DFT results

compound	space group	theory	result	measured
C16H14N6O	P-1	r²SCAN+rVV10 shifted to the HSE06 gap	refractive index at 589 nm (at 45° from a) 1.73; refractive index at 589 nm (another way at 45° from a) 1.76; refractive index at 589 nm (at 34° from b) 1.85	-
magnesium antimonide	C2/m	r²SCAN+rVV10 shifted to the HSE06 gap	refractive index at 589 nm (at 29° from a) 4.07; refractive index at 589 nm (along b) 4.10; refractive index at 589 nm (at 18° from c) 4.58	-
bismuth oxyfluoride	Pbcm	r²SCAN shifted to the HSE06 gap with spin–orbit coupling	refractive index at 589 nm (along a) 2.14; refractive index at 589 nm (along b) 2.28; refractive index at 589 nm (along c) 2.26	BiOF (zavaritskite, P4/nmm): refractive index = 2.213 (at 589 nm, in the basal plane), refractive index = 2.213 (at 589 nm)
Al4 Ga1 Sb5	Imm2	r²SCAN+rVV10 shifted to the HSE06 gap	refractive index at 589 nm (along a) 3.89; refractive index at 589 nm (along b) 3.85; refractive index at 589 nm (along c) 3.86	-